## BaGePt₂Sb (space group P2₁/m)
DFT (r2SCAN) results
calculated band gap: 0.0 eV

## MgSnTa (space group P4/nmm)
DFT (r2SCAN) results
unscreened plasma energy of free electrons: 4.02 eV
least unscreened plasma energy over polarisations: 1.93 eV
lowest plasmon: 16.45 eV
sunlight absorbed by an opaque piece: 52 %
daylight through a 10 nm film: 24 %
width of hyperbolic range: 0.11 eV